r2SCAN gives CsZn3F9 (P6/mmm) an ε$_{2}$^inter(0.5 eV) of 11, an ε$_{2}$^inter(0.75 eV) of 2.7, an ε$_{2}$^inter(1 eV) of 2.9, an ε$_{2}$^inter(1.25 eV) of 1.4, an ε$_{2}$^inter(1.5 eV) of 0.36 and an ε$_{2}$^inter(2 eV) of 1.5. r2SCAN gives monoclinic La$_{3}$Si$_{2}$O (C2/c, No. 15) an ε$_{2}$^inter(0.5 eV) of 23, an ε$_{2}$^inter(0.75 eV) of 12, an ε$_{2}$^inter(1 eV) of 16, an ε$_{2}$^inter(1.25 eV) of 18, an ε$_{2}$^inter(1.5 eV) of 15 and an ε$_{2}$^inter(2 eV) of 14. r2SCAN predicts that monoclinic Y$_{4}$Ga$_{2}$Ge$_{5}$ (P2/m, No. 10) has an ε$_{2}$^inter(0.5 eV) of 33, an ε$_{2}$^inter(0.75 eV) of 24, an ε$_{2}$^inter(1 eV) of 22, an ε$_{2}$^inter(1.25 eV) of 26, an ε$_{2}$^inter(1.5 eV) of 30 and an ε$_{2}$^inter(2 eV) of 25. r2SCAN predicts that Mg8RhPd2 (Immm) has an ε$_{2}$^inter(0.5 eV) of 53, an ε$_{2}$^inter(0.75 eV) of 36, an ε$_{2}$^inter(1 eV) of 38, an ε$_{2}$^inter(1.25 eV) of 27, an ε$_{2}$^inter(1.5 eV) of 18 and an ε$_{2}$^inter(2 eV) of 11. r2SCAN gives HfTaB4 (Immm) an ε$_{2}$^inter(0.5 eV) of 49, an ε$_{2}$^inter(0.75 eV) of 38, an ε$_{2}$^inter(1 eV) of 29, an ε$_{2}$^inter(1.25 eV) of 22, an ε$_{2}$^inter(1.5 eV) of 18 and an ε$_{2}$^inter(2 eV) of 14. r2SCAN gives orthorhombic HfZr$_{2}$Ir$_{2}$In$_{3}$ (Amm2, No. 38) an ε$_{2}$^inter(0.5 eV) of 39, an ε$_{2}$^inter(0.75 eV) of 44, an ε$_{2}$^inter(1 eV) of 53, an ε$_{2}$^inter(1.25 eV) of 39, an ε$_{2}$^inter(1.5 eV) of 29 and an ε$_{2}$^inter(2 eV) of 27. r2SCAN gives tetragonal Rh$_{2}$ZrSn (I4/mmm, No. 139) an ε$_{2}$^inter(3 eV) of 16 and an ε$_{2}$^inter(5 eV) of 14. r2SCAN gives monoclinic AgIn$_{6}$Sn$_{2}$ (C2/m, No. 12) an ε$_{2}$^inter(3 eV) of 7.6 and an ε$_{2}$^inter(5 eV) of 1.7. r²SCAN+rVV10 gives monoclinic Ba$_{2}$SrIn$_{2}$Bi$_{4}$ (C2/m, No. 12) an ε$_{2}$^inter(0.5 eV) of 14, an ε$_{2}$^inter(0.75 eV) of 9.7, an ε$_{2}$^inter(1 eV) of 7.4, an ε$_{2}$^inter(1.25 eV) of 8.8, an ε$_{2}$^inter(1.5 eV) of 9.4 and an ε$_{2}$^inter(2 eV) of 13. r2SCAN predicts that cubic Cu$_{2}$HfGa (Fm-3m, No. 225) has an ε$_{2}$^inter(3 eV) of 14 and an ε$_{2}$^inter(5 eV) of 12. r2SCAN gives tetragonal Zr$_{2}$TiNi (P4mm, No. 99) an ε$_{2}$^inter(3 eV) of 15 and an ε$_{2}$^inter(5 eV) of 10. r2SCAN gives orthorhombic Hf$_{7}$B$_{6}$C$_{3}$ (Cmmm, No. 65) an ε$_{2}$^inter(0.5 eV) of 24, an ε$_{2}$^inter(0.75 eV) of 21, an ε$_{2}$^inter(1 eV) of 22, an ε$_{2}$^inter(1.25 eV) of 22, an ε$_{2}$^inter(1.5 eV) of 22 and an ε$_{2}$^inter(2 eV) of 20. r2SCAN predicts that hexagonal Ti$_{6}$ZnSe$_{2}$ (P-62m, No. 189) has an ε$_{2}$^inter(3 eV) of 17 and an ε$_{2}$^inter(5 eV) of 6.6. r2SCAN gives ScZrRuZn (P4mm) an ε$_{2}$^inter(3 eV) of 12 and an ε$_{2}$^inter(5 eV) of 9.8. r2SCAN predicts that monoclinic Ni$_{5}$Si$_{3}$ (C2/c, No. 15) has an ε$_{2}$^inter(3 eV) of 8.2 and an ε$_{2}$^inter(5 eV) of 11. r2SCAN predicts that tetragonal Hf$_{3}$ZrZn$_{2}$ (P4/mmm, No. 123) has an ε$_{2}$^inter(3 eV) of 16 and an ε$_{2}$^inter(5 eV) of 7.2. r2SCAN predicts that rhombohedral Fe$_{3}$Co (R-3m, No. 166) has an ε$_{2}$^inter(0.5 eV) of 39, an ε$_{2}$^inter(0.75 eV) of 32, an ε$_{2}$^inter(1 eV) of 25, an ε$_{2}$^inter(1.25 eV) of 22, an ε$_{2}$^inter(1.5 eV) of 20 and an ε$_{2}$^inter(2 eV) of 19. r2SCAN gives monoclinic Au$_{5}$Si (Cm, No. 8) an ε$_{2}$^inter(0.5 eV) of 69, an ε$_{2}$^inter(0.75 eV) of 75, an ε$_{2}$^inter(1 eV) of 56, an ε$_{2}$^inter(1.25 eV) of 36, an ε$_{2}$^inter(1.5 eV) of 26 and an ε$_{2}$^inter(2 eV) of 21. r2SCAN gives hexagonal ScIr$_{4}$B (P6/mmm, No. 191) an ε$_{2}$^inter(0.5 eV) of 86, an ε$_{2}$^inter(0.75 eV) of 62, an ε$_{2}$^inter(1 eV) of 54, an ε$_{2}$^inter(1.25 eV) of 51, an ε$_{2}$^inter(1.5 eV) of 43 and an ε$_{2}$^inter(2 eV) of 29. r2SCAN predicts that FeNi4Pt (Cmmm) has an ε$_{2}$^inter(3 eV) of 15 and an ε$_{2}$^inter(5 eV) of 5.4. r2SCAN predicts that tetragonal Ta$_{4}$NbGeB$_{2}$ (I4/mcm, No. 140) has an ε$_{2}$^inter(3 eV) of 15 and an ε$_{2}$^inter(5 eV) of 12. r2SCAN gives hexagonal BaCaAu$_{2}$ (P6$_{3}$/mmc, No. 194) an ε$_{2}$^inter(0.5 eV) of 43, an ε$_{2}$^inter(0.75 eV) of 32, an ε$_{2}$^inter(1 eV) of 27, an ε$_{2}$^inter(1.25 eV) of 18, an ε$_{2}$^inter(1.5 eV) of 21 and an ε$_{2}$^inter(2 eV) of 7.4. r2SCAN gives trigonal CaYIn (P3m1, No. 156) an ε$_{2}$^inter(3 eV) of 8.3 and an ε$_{2}$^inter(5 eV) of 5.0. r2SCAN gives monoclinic Sr$_{3}$Pd$_{2}$Ge$_{4}$ (C2/m, No. 12) an ε$_{2}$^inter(0.5 eV) of 42, an ε$_{2}$^inter(0.75 eV) of 19, an ε$_{2}$^inter(1 eV) of 9.2, an ε$_{2}$^inter(1.25 eV) of 10, an ε$_{2}$^inter(1.5 eV) of 11 and an ε$_{2}$^inter(2 eV) of 11. r2SCAN predicts that cubic HfZrMoNi (F-43m, No. 216) has an ε$_{2}$^inter(0.5 eV) of 87, an ε$_{2}$^inter(0.75 eV) of 74, an ε$_{2}$^inter(1 eV) of 72, an ε$_{2}$^inter(1.25 eV) of 59, an ε$_{2}$^inter(1.5 eV) of 34 and an ε$_{2}$^inter(2 eV) of 19. r2SCAN gives tetragonal BaPdPtGa$_{2}$ (P4/nmm, No. 129) an ε$_{2}$^inter(3 eV) of 7.7 and an ε$_{2}$^inter(5 eV) of 5.8. r2SCAN gives tetragonal La$_{2}$Ir$_{4}$ZnGa$_{3}$ (P-4m2, No. 115) an ε$_{2}$^inter(0.5 eV) of 38, an ε$_{2}$^inter(0.75 eV) of 32, an ε$_{2}$^inter(1 eV) of 25, an ε$_{2}$^inter(1.25 eV) of 26, an ε$_{2}$^inter(1.5 eV) of 30 and an ε$_{2}$^inter(2 eV) of 22. r2SCAN gives tetragonal BaCu$_{2}$Al$_{9}$ (I4$_{1}$/amd, No. 141) an ε$_{2}$^inter(3 eV) of 14 and an ε$_{2}$^inter(5 eV) of 4.4. r2SCAN gives orthorhombic ZrB (Pnma, No. 62) an ε$_{2}$^inter(0.5 eV) of 21, an ε$_{2}$^inter(0.75 eV) of 15, an ε$_{2}$^inter(1 eV) of 14, an ε$_{2}$^inter(1.25 eV) of 15, an ε$_{2}$^inter(1.5 eV) of 13 and an ε$_{2}$^inter(2 eV) of 14. r2SCAN gives orthorhombic Ca$_{4}$In$_{3}$Si (Pmm2, No. 25) an ε$_{2}$^inter(3 eV) of 9.8 and an ε$_{2}$^inter(5 eV) of 6.1. r2SCAN gives monoclinic HfZr$_{2}$Sn$_{4}$Sb$_{2}$ (C2, No. 5) an ε$_{2}$^inter(3 eV) of 18 and an ε$_{2}$^inter(5 eV) of 14. r2SCAN gives orthorhombic Ac$_{2}$Pd$_{2}$Au (Cmmm, No. 65) an ε$_{2}$^inter(3 eV) of 11 and an ε$_{2}$^inter(5 eV) of 6.5.